Calculated properties

formula & symmetry & method & result \\
\hline
LiHgCl$_3$ & Pnma & r2SCAN+rVV10 & volume of the unit cell (Z = 4) 467.6 Å³ \\
Ir$_2$AuIn$_4$ & R-3m & r2SCAN meta-GGA & volume of the unit cell (hexagonal axes) 450.4 Å³; number of atoms in the cell 21 \\
TaCu2Zn & P4mm & r2SCAN meta-GGA & volume of the unit cell 54.44 Å³; number of atoms in the cell 4; volume per atom 13.61 Å³ \\
CdSbS$_2$Cl & C2/m & HSE06 hybrid DFT & volume of the unit cell 493.5 Å³; number of formula units Z 4 \\
SrPbWMoO$_8$ & I-4 & PET-OMat-S (machine-learned potential) & volume of the unit cell 371.0 Å³; number of formula units Z 2 \\
Mg2CdZnTe3Se & Pmm2 & PBEsol+U & volume of the unit cell 241.2 Å³; number of formula units Z 1 \\
PbH$_2$ (lead dihydride) & P4$_1$2$_1$2 & DFT (PBEsol) & volume of the unit cell (12 atoms) 190.7 Å³ \\
Ga$_3$Al$_2$N$_5$ & Imm2 & DFT (PBEsol) & volume of the unit cell (20 atoms) 220.2 Å³ \\
Bi$_2$Te$_3$ (bismuth telluride) & R-3c & optPBE-vdW & volume of the unit cell (hexagonal axes, 30 atoms) 1187 Å³; volume per atom 39.56 Å³ \\
AlGa$_2$N$_3$ & Cmc2$_1$ & DFT (PBE) & volume of the unit cell 273.1 Å³; number of atoms in the cell 24 \\
KLiAgI$_3$ & Pmm2 & DFT (PBEsol) & volume of the unit cell (6 atoms) 206.9 Å³ \\
Ru$_3$Si & Fm-3m & DFT (PBE) & volume of the unit cell (Z = 4) 218.4 Å³ \\
GaAlNSb & Pmc2$_1$ & DFT (PBE) & volume of the unit cell (Z = 2) 150.1 Å³ \\
CoAgSi$_2$ & Pmn2$_1$ & DFT (PBE) & volume of the unit cell (8 atoms) 114.0 Å³ \\
Y2CoInGa & Cm & PET-OMat-S (machine-learned potential) & volume of the unit cell (20 atoms) 443.1 Å³ \\
CaMgGa6 & Pmm2 & r2SCAN meta-GGA & volume of the unit cell (Z = 1) 157.9 Å³ \\
Th2Cd3Pb3 & Pmmm & r2SCAN meta-GGA & volume of the unit cell (8 atoms) 217.6 Å³ \\
Zn$_3$Cu & I4/mmm & r2SCAN meta-GGA & volume of the unit cell 104.7 Å³; number of formula units Z 2 \\
Ge$_3$PbC$_4$ & Pm & HSE06 hybrid DFT & volume of the unit cell (Z = 1) 120.2 Å³; volume per atom 15.02 Å³ \\
Sr2Ir3CuAs4 & P-4m2 & r2SCAN meta-GGA & volume of the unit cell (Z = 1) 189.5 Å³ \\
NbSiCSn & R3m & DFT-LDA & volume of the unit cell (hexagonal axes, 24 atoms) 390.9 Å³ \\
TiTe$_3$ (titanium tritelluride) & P2$_1$/m & r2SCAN+rVV10 & volume of the unit cell (Z = 2) 219.0 Å³ \\
MoNbRuCu & P2/m & r2SCAN+rVV10 & volume of the unit cell 58.11 Å³; number of atoms in the cell 4 \\
Al$_2$Te$_5$ & C2/m & rev-vdW-DF2 & volume of the unit cell 449.7 Å³; number of atoms in the cell 14 \\